Calculated properties

Task: estimate the r²SCAN+rVV10 result for Ba2MnS3 [Pnma].
Answer: distance to the convex hull 0.0 meV/atom, atomization energy per atom 4.90 eV atom⁻¹ and D_calc 4.39 g cm⁻³

Task: estimate the HSE06 result for the (100) surface of AgZn2GaO4 [I-42m] (12.0 Å film).
Answer: calculated band gap 1.8 eV

Task: estimate the r²SCAN+rVV10 result for the BiScO3 (010)/CaZrO3 (001) interface.
Answer: work of separation (WoS) 2.13 J m-2 and shortest interatomic distance across the interface 2.01 angstrom

Task: estimate the r²SCAN+rVV10 result for monoclinic tetrathiafulvalene (C6H4S4) (at 1 GPa).
Answer: calculated direct gap Eg,dir 1.243 eV

Task: estimate the r²SCAN, from the Fermi surface result for RhZr2Y2 [I4/mmm].
Answer: direction-averaged plasma frequency 3.48 eV

Q: What does r²SCAN give for Cu3RhSr2 [Fmmm]?
A: The density of states at the Fermi energy is 0.41 per eV per atom.

Task: estimate the r²SCAN result for In2Zn2MgBa [P-3m1].
Answer: Ba 5d projected DOS at the Fermi level (states/eV per Ba atom) 0.80, Zn 3d projected DOS at the Fermi level (states/eV per Zn atom) 0.009, In 5s projected DOS at the Fermi level (states/eV per In atom) 0.024 and In 5p projected DOS at the Fermi level (states/eV per In atom) 0.57

Q: What does r²SCAN give for Ti4MoFe3 [P4/mmm] (remark: metallic, and in good metals electrons carry most of the heat)?
A: The B/G is 2.37, the longitudinal sound velocity is 6.63 km/s, the shear sound velocity is 3.45 km/s, the mean sound velocity vm is 3.86 km/s, the Debye temperature is 483 K and the κ_min is 1.3 W/m·K.